At the r2SCAN level, Si$_{2}$CGe (P3m1) shows a conventional cell volume of 60.85 Å³ and a number of atoms in the cell of 4. According to r2SCAN, Mg$_{3}$O(CN$_{2}$)$_{2}$ (P-3m1) has a unit cell volume of 103.7 Å³ and a number of atoms in the cell of 10. According to PET-OMat-S (machine-learned potential), BaIrCu$_{2}$ (R-3m) has a cell volume (hexagonal axes, 12 atoms) of 264.4 Å³. According to HSE06, Hf$_{8}$CN (Fm-3m) has a unit cell volume (40 atoms) of 749.1 Å³. At the PET-OMat-S (machine-learned potential) level, GaAlNP (P3m1) shows a unit cell volume (8 atoms) of 127.8 Å³. According to PET-OMat-S (machine-learned potential), Pt$_{4}$CuZn$_{3}$ (I4/mmm) has a unit cell volume (Z = 2) of 230.3 Å³. According to SCAN+rVV10, La$_{2}$OTe$_{2}$ (Ibam) has a unit cell volume of 562.5 Å³ and a number of formula units Z of 4. According to AM05, zinc-blende SrO has a volume of the unit cell (Z = 4) of 172.2 Å³.